Simulation summary

Q: What does r2SCAN + spin-orbit coupling give for orthorhombic CN (space group Pnnm)?
A: The valence spin splitting is 0.00 meV, the valence spin splitting coefficient α is 0.00 eV Å, the conduction spin splitting is 0.00 meV and the conduction spin splitting coefficient α is 0.00 eV Å.